{"formula": "Al2 N4 Sc1 Y1", "sg": "C2", "xc": "GGA-PBEsol", "unit cell volume (32 atoms) [Å³]": 342.8, "volume per atom [Å³]": 10.71}
{"formula": "As3 B7 N1 P3", "sg": "R3m", "xc": "GFN1-xTB (tight binding)", "unit cell volume (hexagonal axes) [Å³]": 489.4, "number of atoms in the cell": 42}
{"formula": "AgGa2As", "sg": "P1", "xc": "r2SCAN+rVV10", "volume of the conventional unit cell (80 atoms) [Å³]": 1600}
{"formula": "rock-salt InN", "xc": "LDA", "cell volume [Å³]": 97.26, "number of formula units Z": 4}
{"formula": "Co7 Ni2 Sc3", "sg": "R-3m", "xc": "r²SCAN", "unit cell volume (hexagonal axes, Z = 3) [Å³]": 473.8}
{"formula": "CuAu-type NbIr", "xc": "GGA-PBEsol", "cell volume [Å³]": 31.11, "number of formula units Z": 1}
{"formula": "Ag2 Hg1 S3 Se1 Si1", "sg": "Cm", "xc": "PBEsol+D3", "volume of the conventional unit cell (Z = 2) [Å³]": 345.6}
{"formula": "C1 Na6 Se1", "sg": "P-6m2", "xc": "PET-MAD-S 1.6 (machine-learned potential)", "cell volume V (Z = 1) [Å³]": 178.1}
{"formula": "rutile SnO2", "xc": "rigid-ion Morse (force field)", "cell volume (6 atoms) [Å³]": 71.79}
{"formula": "Cl6 Ho1 In1", "sg": "F222", "xc": "r2SCAN+rVV10", "cell volume (64 atoms) [Å³]": 1798}
{"formula": "Ba1 Pd1 Si2 Zn1", "sg": "I-4m2", "xc": "r²SCAN", "unit cell volume (10 atoms) [Å³]": 200.1}
{"formula": "Cl8 Li1 Sc3", "sg": "R-3m", "xc": "r2SCAN+rVV10", "unit cell volume (hexagonal axes) [Å³]": 811.1, "number of atoms in the cell": 36, "volume per atom [Å³]": 22.53}
{"formula": "Ge2 Si3 Sn5", "sg": "R3m", "xc": "GFN1-xTB (tight binding)", "volume of the unit cell (hexagonal axes) [Å³]": 827.5, "number of formula units Z": 3}
{"formula": "Cu1 O1 Rb1", "sg": "Cmcm", "xc": "HSE", "volume of the unit cell [Å³]": 291.8, "number of formula units Z": 4}
{"formula": "Au2 Ga1 Mg2", "sg": "P4/mbm", "xc": "LDA", "unit cell volume (10 atoms) [Å³]": 176.9}
{"formula": "La3Ag2NiSn3", "sg": "P-62m", "xc": "BEEF-vdW", "unit cell volume (Z = 1) [Å³]": 230.9}
{"formula": "Ba1 K2 O4 Pt1", "sg": "I-4m2", "xc": "HSE03", "volume of the unit cell [Å³]": 280.1, "number of atoms in the cell": 16}
{"formula": "Dy1 Ge2 Pt2", "sg": "I4/mmm", "xc": "r²SCAN", "unit cell volume [Å³]": 184.2, "number of atoms in the cell": 10}
{"formula": "La2CoNiO5", "sg": "P-1", "xc": "MACE-MPA-0 (machine-learned potential)", "unit cell volume (18 atoms) [Å³]": 242.6}
{"formula": "Ge1 Te1", "sg": "R-3m", "xc": "r2SCAN+rVV10", "unit-cell volume (hexagonal axes, Z = 6) [Å³]": 341.8}
{"formula": "Ni3 Sn4", "sg": "C2/m", "xc": "B3LYP", "conventional cell volume [Å³]": 261.0, "number of atoms in the cell": 14}
{"formula": "Au2 In1 Sn1 Sr1", "sg": "Imm2", "xc": "PET-OMat-S (machine-learned potential)", "conventional cell volume (10 atoms) [Å³]": 258.8}
{"formula": "Sb2 Sn1 Sr2", "sg": "Cmc2_1", "xc": "vdW-DF-cx", "unit cell volume [Å³]": 681.4, "number of formula units Z": 4}
{"formula": "PtNiSi", "sg": "F-43m", "xc": "r²SCAN", "unit cell volume (12 atoms) [Å³]": 172.4}
{"formula": "Ti2GaN MAX phase", "xc": "r²SCAN", "unit-cell volume (Z = 2) [Å³]": 103.4, "volume per atom [Å³]": 12.92}
{"formula": "Sn1 Sr1 Yb1", "sg": "Pnma", "xc": "GGA-PBE", "volume of the conventional unit cell (12 atoms) [Å³]": 417.7}
{"formula": "NaCl-type BaO", "xc": "MACE-MPA-0 (machine-learned potential)", "volume of the unit cell [Å³]": 174.8, "number of atoms in the cell": 8}
{"formula": "Se2 Te1 Zn3", "sg": "P3m1", "xc": "r²SCAN", "conventional cell volume (12 atoms) [Å³]": 296.0}
{"formula": "I2 La3 Te2", "sg": "R-3m", "xc": "vdW-DF3-opt2", "unit cell volume (hexagonal axes) [Å³]": 764.6, "number of formula units Z": 3, "volume per atom [Å³]": 36.41}
{"formula": "Mo8 Nb1 Ta1", "sg": "Cmmm", "xc": "r²SCAN", "volume of the conventional unit cell [Å³]": 321.5, "number of formula units Z": 2}
{"formula": "Cs1 Cu1 Pt1 Se5", "sg": "P2_1/m", "xc": "r2SCAN+rVV10", "volume of the conventional unit cell (Z = 2) [Å³]": 421.1}
{"formula": "Al2 Lu1", "sg": "P6/mmm", "xc": "r2SCAN+rVV10", "unit cell volume [Å³]": 57.90, "number of atoms in the cell": 3, "volume per atom [Å³]": 19.30}